Simulation summary

| Formula | Symmetry | Theory | Result |
|---|---|---|---|
| GaVSi2 | C2 | r²SCAN | cell volume 2291 Å³; number of atoms in the cell 160 |
| AuAlS2 | C2/c | rMS-RPBEl | unit cell volume 308.1 Å³; number of atoms in the cell 16; volume per atom 19.26 Å³ |